compound; symmetry; system; theory; result; experiment
Pb2SiS4; P2_1/c, monoclinic; -; DFT (r2SCAN); "G 11.6 GPa; modulus of elasticity 29.0 GPa; Poisson's ratio σ 0.25; D_calc 5.24 g/cm³; B 18.9 GPa; universal anisotropy 1.3"; density 5.51 g/cm³ (monoclinic, calculated from X-ray cell)
Ti2ZrPb3O9; Cm, monoclinic; n-type conduction; HSE06+SOC; "Seebeck coefficient α for a doping density of 1e+18/cm³ at 900 K -726 μV/K; Seebeck coefficient α for a doping density of 1e+19/cm³ at 900 K -528 μV/K; Seebeck coefficient α for a doping density of 1e+20/cm³ at 900 K -331 μV/K"; -